First-principles data

| Formula | Space group | Theory | Result |
|---|---|---|---|
| Mn3Mg2O8 | R3m, rhombohedral | r2SCAN with spin–orbit coupling | manganese orbital moment m_orb for S ∥ a -0.014 Bohr magnetons |
| Al2CuNi9 | P4/mmm, tetragonal | r2SCAN with spin–orbit coupling | copper orbital moment m_orb for S ∥ c 0.008 Bohr magnetons; copper orbital moment m_orb for S ∥ a 0.004 Bohr magnetons |
| L12 Pd3V | - | r2SCAN with spin–orbit coupling | vanadium orbital moment m_orb for S ∥ a -0.007 Bohr magnetons |
| RhCo2YB2 | Cmmm, orthorhombic | r2SCAN with spin–orbit coupling | cobalt orbital moment m_orb for S ∥ a 0.027 Bohr magnetons |
| GaNiV6 | Pm-3, cubic | r2SCAN with spin–orbit coupling | vanadium orbital moment m_orb for S ∥ a -0.007 Bohr magnetons; nickel orbital moment m_orb for S ∥ a 0.014 Bohr magnetons |
| VNb2Ra3O9 | P-3m1, trigonal | r2SCAN with spin–orbit coupling | vanadium orbital moment m_orb for S ∥ c -0.030 Bohr magnetons; vanadium orbital moment m_orb for S ∥ a -0.029 Bohr magnetons |
| PbPdIrO6 | P-31c | r2SCAN with spin–orbit coupling | palladium orbital moment m_orb for S ∥ c 0.003 Bohr magnetons; orbital magnetic moment of palladium with spins along [1 −1 0] 0.006 Bohr magnetons |
| Y2CoIr | Fm-3m | r2SCAN with spin–orbit coupling | cobalt orbital moment m_orb for S ∥ c 0.038 Bohr magnetons; iridium orbital moment m_orb for S ∥ c 0.048 Bohr magnetons; cobalt orbital moment m_orb for S ∥ a 0.047 Bohr magnetons |
| Ti6VNi5 | P2/m | r2SCAN with spin–orbit coupling | vanadium orbital moment m_orb for S ∥ a -0.015 Bohr magnetons; V orbital moment for magnetization along the b axis -0.016 Bohr magnetons |
| CrTlAsO6 | C2, monoclinic | r2SCAN with spin–orbit coupling | Cr orbital moment for magnetization along the b axis -0.034 Bohr magnetons |
| CoLa2N3 | Immm, orthorhombic | r2SCAN with spin–orbit coupling | cobalt orbital moment m_orb for S ∥ c 0.065 Bohr magnetons; Co orbital moment for magnetization along the b axis 0.071 Bohr magnetons |
| PdFe2Nb8Sb4 | I-42m, tetragonal | r2SCAN with spin–orbit coupling | iron orbital moment m_orb for S ∥ c 0.066 Bohr magnetons; iron orbital moment m_orb for S ∥ a 0.048 Bohr magnetons |
| CaFeRhC2 | I-4m2 | r2SCAN with spin–orbit coupling | Fe orbital moment for magnetization along the b axis 0.052 Bohr magnetons |
| Al5Ru4Fe | P4/mmm, tetragonal | r2SCAN with spin–orbit coupling | iron orbital moment m_orb for S ∥ c 0.034 Bohr magnetons |
| Cu2Pt4Co | Cmmm, orthorhombic | r2SCAN with spin–orbit coupling | cobalt orbital moment m_orb for S ∥ a 0.087 Bohr magnetons; copper orbital moment m_orb for S ∥ a -0.004 Bohr magnetons; Cu orbital moment for magnetization along the b axis -0.005 Bohr magnetons |
| RuFeTaTi | P4mm, tetragonal | r2SCAN with spin–orbit coupling | titanium orbital moment m_orb for S ∥ c -0.004 Bohr magnetons; tantalum orbital moment m_orb for S ∥ c -0.009 Bohr magnetons; iron orbital moment m_orb for S ∥ c 0.041 Bohr magnetons; ruthenium orbital moment m_orb for S ∥ c 0.001 Bohr magnetons |